Calculated properties

* N1 Pt1 Ti3 [Pm-3m]: PBEsol+DMFT electronic specific heat coefficient 7.575 mJ/(mol K²)
* Ca1 Rh2 Sn2 [Fmmm]: PBEsol+DMFT electronic specific heat coefficient 4.630 mJ/(mol K²)
* Co1 Cu1 Ni2 [I4/mmm], (100) facet, 3.5 Å thick: PBEsol+DMFT electronic specific heat coefficient 88.16 mJ/(mol K²)
* YMnSiN [P4/nmm]: PBEsol+DMFT electronic specific heat coefficient 24.836 mJ/(mol K²)
* Ag1 Au1 Ca2 Co2 Ge4 [C222]: PBEsol+DMFT (remark: not the ground state) electronic specific heat coefficient 43.69 mJ/(mol K²)
* Al1 Fe2 [I4/mmm], (110) facet, 10.1 Å thick: PBEsol+DMFT electronic specific heat coefficient 78.09 mJ/(mol K²)
* ordered Co$_{2}$Si$_{0.5}$Ge$_{0.5}$ [Pmn2$_{1}$]: PBEsol+DMFT electronic specific heat coefficient 16.854 mJ/(mol K²)
* Br4 Cl2 In2 Pd1 [I4/mmm], [001] axis strained uniaxially by -1%: PBEsol+DMFT electronic specific heat coefficient 2.439 mJ/(mol K²)